DFT results

We ran PET-OMAD-S (machine-learned potential) on Ti3Ru (space group Immm) and found that its conventional cell volume (8 atoms) is 121.4 Å³.
When W$_{5}$Ag$_{3}$ (space group C2/m, No. 12) is calculated with EAM (force field), the conventional cell volume (16 atoms) is 271.3 Å³.